We ran r2SCAN meta-GGA on Y4Co2Ga5 (P2/m) and found that its fractional change in magnetic moment per fractional change in volume is 1.22 and its inverse volume compressibility is 73.3 GPa. When Mo₂Cu₂O₅ (R3̄m) is calculated with r2SCAN meta-GGA (remark: the magnetic order is undecided), the largest local moment is 0.13 μB, the spontaneous magnetization is 0.03 T and the abs((N_↑ − N_↓)/(N_↑ + N_↓)) at EF is 73 %. We ran r2SCAN meta-GGA on KLa2RuO6 (P21/c) and found that its nearest-neighbour Ru–O distance is 1.94 Å, its nearest-neighbour La–O distance is 2.38 Å and its nearest-neighbour K–O distance is 2.48 Å. When FeSbSe (P2₁/c) (+1.2% (001) biaxial strain) is calculated with GGA-PBEsol, the effective mass of electrons is 0.77 m_e. We ran r²SCAN+rVV10 on a film of F4̄3m CdTe(111)B on C2/c Lu₂SiO₅(111̄) and found that its ideal work of separation (W_sep) is 0.85 J/m², its shortest film–substrate distance is 2.21 Å and its interface dipole potential is 1.18 eV. When a film of Fd3̄m YNi₂(100) on P6̄m2 MoP(101̄0) is calculated with r²SCAN+rVV10, the ideal work of separation (W_sep) is 3.72 J/m², the shortest film–substrate distance is 2.15 Å and the CPD is -1.45 eV. When Sc₆As₂Te₃Se (C2/m) is calculated with r2SCAN meta-GGA (remark: metallic, and in good metals electrons carry most of the heat), the Pugh's ductility index (B/G) is 1.56, the longitudinal sound velocity vL is 5.18 km/s, the shear sound velocity is 3.05 km/s, the average acoustic velocity is 3.38 km/s, the Debye temp. is 354 K and the κL,min is 0.78 W m-1 K-1. We ran r2SCAN meta-GGA on Co₂Ti₂Sc (I4/mmm) and found that its Fermi-level density of states is 0.58 per eV per atom. We ran r²SCAN+rVV10 on EuBrCl2 (Pm) and found that its bulk resistivity times mean free path along the axis where the product is largest is 799 ×10⁻¹⁶ Ω m² and its transport spin polarization is 99 %. When strontium zinc oxide (SrZnO₂) (R3̄m) is calculated with r2SCAN meta-GGA, the Zn quadrupolar coupling constant CQ (absolute value) is 63.8 MHz, the highest Zn NQR frequency is 19.2 MHz, the Vzz at the O nucleus is 7.44 ×10²¹ V/m², the O quadrupolar asymmetry parameter ηQ is 0.00, the O quadrupolar coupling constant CQ (absolute value) is 4.60 MHz and the highest O NQR frequency is 1.38 MHz. When SnSe2 on Bi2Te2S is calculated with r²SCAN+rVV10 with HSE06 band edges (remark: this method failed a lab check: barrier for holes), the valence band offset ΔEv (positive if lower in SnSe₂) is 0.781 eV. When SnAg₂MgS₄ (I4̄2m) is calculated with GGA-PBEsol, the lowest Γ-point phonon frequency excluding acoustic modes (imaginary reported as negative) is 43.72 cm⁻¹, the average κL at 300 K is 1.176 W m-1 K-1 and the lattice thermal conductivity parallel to c (300 K) is 0.982 W m-1 K-1. When Ge₇F₁₆ (Cc) is calculated with HSE06 hybrid DFT, the electronic contribution to the dielectric constant is 2.76, the index of refraction (n) is 1.66, the optical birefringence is 0.049, the reflectivity below the band gap is 0.062 and the αel is 29.1 Å³ per formula unit. When nickel monophosphide (NiP) (Pbca) is calculated with r2SCAN meta-GGA, the average QTAIM charge of Ni is 0.23 e and the average QTAIM charge of P is -0.23 e. When RbYSe₂O₆ (Pnma) is calculated with r2SCAN meta-GGA, the wavenumber of the most intense infrared band is 701 cm⁻¹, the intensity of the strongest IR band is 1506 km/mol, the sum of infrared (IR) band intensities is 5808 km/mol and the ωLO,max is 884 cm⁻¹. We ran r2SCAN meta-GGA on CoCaBaN₂ (C2/m) and found that its F_vib(50 K) is 48 meV atom⁻¹, its F_vib(100 K) is 46 meV atom⁻¹, its F_vib(200 K) is 31 meV atom⁻¹, its F_vib(298 K) is 8 meV atom⁻¹, its F_vib(600 K) is -102 meV atom⁻¹ and its F_vib(1000 K) is -307 meV atom⁻¹. When Bi₃YS₆ (P2₁/m) is calculated with HSE06 hybrid DFT, the theoretical Eg^dir is 2.00 eV, the theoretical band gap with SOC is 1.21 eV and the theoretical lowest direct bandgap including spin-orbit interaction is 1.39 eV. We ran r²SCAN+rVV10 on C₆H₁₈Cl₃InO₃S₃ (P1̄) and found that its E_f is -0.46 eV per atom. When VNaFr₂Cl₆ (Fm3̄m) is calculated with r²SCAN+U+rVV10, the net magnetization is 0.20 Bohr magnetons per atom. When ZnAuAgCu (I4̄m2) is calculated with r2SCAN meta-GGA, the Fermi-level density of states is 0.27 per eV per atom. When PaCa₂Cs₃Se₆ (C2/m) is calculated with HSE06 hybrid DFT, the theoretical VBM–CBM gap is 3.03 eV. We ran HSE06 hybrid DFT on a Mg vacancy (VMg) in Al₁₄Mg₃O₂₄ (Cm) (2a (0.51, 0, 0.76)) (remark: further charges may be stable) and found that its trap depth Ec − Et (2+/+) is 5.94 eV, its trap level Et − Ev (+/-) is 1.01 eV, its trap depth Ec − Et (+/-) is 5.43 eV, its trap level Et − Ev (-/2-) is 1.12 eV and its trap depth Ec − Et (-/2-) is 5.31 eV. When a N substitutional on O (NO) in n = 2 Ruddlesden–Popper Ti₂Sr₃O₇ (at (0, 0.5, 0.1), Wyckoff 8g, synthesis conditions most conducive to this defect) is calculated with r²SCAN with HSE06 band edges, the ΔEf(q = +3) with the Fermi energy at the VBM is -2.42 eV, the ΔEf(q = +2) with the Fermi energy at the VBM is -1.29 eV, the ΔEf(q = 0) with the Fermi energy at the VBM is 2.04 eV and the ΔEf(q = -1) with the Fermi energy at the VBM is 3.59 eV. We ran r²SCAN+U on WAgO₄ (P1̄) and found that its G is 40 GPa and its modulus of elasticity is 105 GPa.